Simulation summary

DFT (r2SCAN) predicts that TiPtSi (space group Pnma) has a total magnetic moment of 0.00 μB per formula unit.
DFT (r2SCAN) predicts that YNiCu4 (space group P-6m2) has a total magnetic moment of 0.00 μB per formula unit.
DFT (r2SCAN) predicts that CrTaB2 (space group Amm2, orthorhombic) has a M_tot per f.u. of 0.00 μ_B.
r2SCAN+rVV10 gives Eu(PF6)Cl (space group P63/mmc) (remark: the magnetic order is undecided) a total spin moment per formula unit of 7.00 μB.
r2SCAN+rVV10 gives CuKF4 (space group Pnma, orthorhombic) a magnetic moment of 0.00 μB per formula unit.
DFT (r2SCAN) predicts that TiW3Mn4 (space group P-4m2) has a magnetic moment of 0.00 μB per formula unit.
DFT (r2SCAN) gives Hf2OsZn (space group P21/m) a net moment per formula unit of 0.00 μB.
DFT (r2SCAN) gives PdLu6Ge2Si8 (space group Pmm2, orthorhombic) a magnetic moment of 0.00 μB/formula unit.
r2SCAN+rVV10 gives BiMg3Sb5 (space group R3m, rhombohedral) a total spin moment per formula unit of 0.00 μB.
r2SCAN+rVV10 gives AlTcSi (space group C2/m, monoclinic) a total spin moment of 0.00 μB/formula unit.
r2SCAN+rVV10 gives pyrochlore neodymium zirconium oxide (remark: 4f moments left out) a net moment of 0.00 μB/formula unit.
DFT (PBE) predicts that NbRuCa2O6 (space group P4/mmm, tetragonal) (remark: another spin order may be lower) has a total magnetic moment of 1.14 μB per formula unit.
DFT (r2SCAN) gives ZnCuRbS2 (space group I-4m2, tetragonal) a total spin moment per formula unit of 0.00 μB.
DFT (r2SCAN) gives AuKF2 (space group I41/amd, tetragonal) a total spin moment of 0.00 μB per formula unit.
hybrid DFT (HSE06) gives NiCo2Sc3 (space group P4/mmm, tetragonal) a net magnetic moment of 1.05 μB/formula unit.
DFT (r2SCAN) predicts that Ga5Rh4Co (space group P4/mmm, tetragonal) has a magnetic moment of 1.09 μB/formula unit.